{"formula": "ordered CaHf₀.₂₅Zr₀.₇₅S₃", "sg": "No. 6", "xc": "MACE-MPA-0 (machine-learned potential)", "unit-cell volume (20 atoms) [Å³]": 440.9}
{"formula": "CaCd3F8", "sg": "Pm-3m", "xc": "r²SCAN", "conventional cell volume [Å³]": 158.9, "number of atoms in the cell": 12}
{"formula": "Sc₂C", "sg": "No. 166", "xc": "BEEF-vdW", "conventional cell volume (hexagonal axes, Z = 3) [Å³]": 159.6}
{"formula": "Cd₃In₃Bi₃SeS₂", "sg": "No. 8", "xc": "PET-OMat-S (machine-learned potential)", "cell volume (24 atoms) [Å³]": 815.3, "volume per atom [Å³]": 33.97}
{"formula": "Y₆PdZn₅", "sg": "No. 71", "xc": "r²SCAN", "unit cell volume [Å³]": 537.1, "number of atoms in the cell": 24}
{"formula": "Cs₂ZnSnTe₄", "sg": "No. 121", "xc": "r2SCAN+D3(BJ)+SOC", "unit cell volume [Å³]": 606.5, "number of formula units Z": 2}
{"formula": "Zr₄PdAg", "sg": "No. 123", "xc": "HISS", "volume of the unit cell (Z = 1) [Å³]": 124.8}
{"formula": "MnFeCoNi₉", "sg": "No. 38", "xc": "GGA-PBEsol", "unit-cell volume (24 atoms) [Å³]": 255.1, "volume per atom [Å³]": 10.63}